Computed values

tetragonal SnK2Cl6 in P4/mnc, electron transport
functional: HSE06 with spin–orbit coupling
highest power factor over relaxation time (300 K): 3.0 ×10¹⁰ W/(m K² s)
highest power factor over relaxation time (600 K): 8.1 ×10¹⁰ W/(m K² s)
highest power factor over relaxation time (900 K): 14 ×10¹⁰ W/(m K² s)

TaGaO4 in I41md, electron transport
functional: HSE06 with spin–orbit coupling
highest power factor over relaxation time (300 K): 4.7 ×10¹⁰ W/(m K² s)
highest power factor over relaxation time (600 K): 13 ×10¹⁰ W/(m K² s)
highest power factor over relaxation time (900 K): 23 ×10¹⁰ W/(m K² s)

Al2AsP in P-4m2, electrons
functional: HSE06 with spin–orbit coupling
highest power factor over relaxation time (300 K): 3.5 ×10¹⁰ W/(m K² s)
highest power factor over relaxation time (600 K): 14 ×10¹⁰ W/(m K² s)
highest power factor over relaxation time (900 K): 30 ×10¹⁰ W/(m K² s)

CuMgAs in P4/nmm, electron transport
functional: r2SCAN with spin–orbit coupling
remark: The undoped crystal's own electrons and holes change the coefficient by 10 μV/K or more up to 10¹⁹ per cm³ at 300 K, up to 10²⁰ at 600 K and up to 10²⁰ at 900 K, and the second set's often at heavier doping and lower temperature too. Those values, of which some even have their sign reversed, hang on the gap, and on giving electrons and holes the same relaxation time. r2SCAN usually makes a gap too narrow. HSE06 gives these bands a gap of 0.16 eV
highest power factor over relaxation time (300 K): 7.9 ×10¹⁰ W/(m K² s)
highest power factor over relaxation time (600 K): 30 ×10¹⁰ W/(m K² s)
highest power factor over relaxation time (900 K): 66 ×10¹⁰ W/(m K² s)

xenotime HoPO4, holes in the valence band
functional: r2SCAN with spin–orbit coupling
highest power factor over relaxation time (300 K): 15 ×10¹⁰ W/(m K² s)
highest power factor over relaxation time (600 K): 45 ×10¹⁰ W/(m K² s)
highest power factor over relaxation time (900 K): 62 ×10¹⁰ W/(m K² s)

Mg(H2PO4)2·4H2O in P-1, electron transport
functional: HSE06 with spin–orbit coupling
highest power factor over relaxation time (300 K): 3.0 ×10¹⁰ W/(m K² s)
highest power factor over relaxation time (600 K): 8.2 ×10¹⁰ W/(m K² s)
highest power factor over relaxation time (900 K): 15 ×10¹⁰ W/(m K² s)

BiLuO2 in R-3m, holes in the valence band
functional: r2SCAN with spin–orbit coupling
remark: The undoped crystal's own electrons and holes change the coefficient by 10 μV/K or more up to 10²¹ per cm³ at 300 K, up to 10²¹ at 600 K and up to 10²¹ at 900 K, and the second set's often at heavier doping and lower temperature too. Those values, of which some even have their sign reversed, hang on the overlap, and on giving electrons and holes the same relaxation time. r2SCAN can close a real gap. HSE06 gives these bands no gap
highest power factor over relaxation time (300 K): 0.071 ×10¹⁰ W/(m K² s)

VAg3Se3S in R3m, holes in the valence band
functional: HSE06 with spin–orbit coupling
highest power factor over relaxation time (300 K): 16 ×10¹⁰ W/(m K² s)
highest power factor over relaxation time (600 K): 39 ×10¹⁰ W/(m K² s)
highest power factor over relaxation time (900 K): 59 ×10¹⁰ W/(m K² s)